DFT results

r²SCAN + SOC run on Zn3LaAs3 [R-3, #148] finished: valence-band split-off energy = 0.25 eV, VB spin splitting = 0.00 meV, spin-splitting coefficient α_VB = 0.00 eV Å, spin splitting of the conduction band = 0.00 meV, linear spin-splitting coefficient of the conduction band = 0.00 eV Å
r²SCAN + SOC run on SnRhLiO4 [Imma, #74] finished: valence-band split-off energy = 0.20 eV, VB spin splitting = 0.00 meV, spin-splitting coefficient α_VB = 0.00 eV Å, spin splitting of the conduction band = 0.00 meV, linear spin-splitting coefficient of the conduction band = 0.00 eV Å
r²SCAN + SOC run on ZrS2 [Fd-3m, #227] finished: valence-band split-off energy = 0.11 eV, VB spin splitting = 0.00 meV, spin-splitting coefficient α_VB = 0.00 eV Å, spin splitting of the conduction band = 0.00 meV, linear spin-splitting coefficient of the conduction band = 0.00 eV Å
r²SCAN + SOC run on Fr2RbAlCl6 [Fm-3m] finished: valence-band split-off energy = 0.065 eV, VB spin splitting = 0.00 meV, spin-splitting coefficient α_VB = 0.00 eV Å, spin splitting of the conduction band = 0.00 meV, linear spin-splitting coefficient of the conduction band = 0.00 eV Å
r²SCAN + SOC run on ordered Hg0.75Zn0.25S [P-43m, #215] finished: valence-band split-off energy = 0.045 eV, VB spin splitting = 0.00 meV, spin splitting of the conduction band = 0.00 meV
r²SCAN + SOC run on Ba4LiSb3O12 [Im-3m, #229] finished: valence-band split-off energy = 0.021 eV, VB spin splitting = 0.00 meV, spin-splitting coefficient α_VB = 0.00 eV Å, spin splitting of the conduction band = 0.00 meV, linear spin-splitting coefficient of the conduction band = 0.00 eV Å
r²SCAN + SOC run on CdAg2GeTe2Se2 [C2, #5] finished: valence-band split-off energy = 0.40 eV, VB spin splitting = 110 meV, spin-splitting coefficient α_VB = 2.6 eV Å, spin splitting of the conduction band = 41 meV, linear spin-splitting coefficient of the conduction band = 1.7 eV Å
r²SCAN + SOC run on Li3SbS4 [I-42m, #121] finished: valence-band split-off energy = 0.075 eV, VB spin splitting = 0.00 meV, spin splitting of the conduction band = 0.00 meV
r²SCAN + SOC run on Mg2SBr2 [R-3m] finished: valence-band split-off energy = 0.20 eV, VB spin splitting = 0.00 meV, spin-splitting coefficient α_VB = 0.00 eV Å, spin splitting of the conduction band = 0.00 meV, linear spin-splitting coefficient of the conduction band = 0.00 eV Å
r²SCAN + SOC run on K10SrSi12 [I-43m] finished: valence-band split-off energy = 0.005 eV, VB spin splitting = 0.00 meV, spin splitting of the conduction band = 0.00 meV